Calculated properties

r²SCAN+rVV10 run on Ac2C2N in P4/nmm finished: unit cell volume = 198.7 Å³, number of formula units Z = 2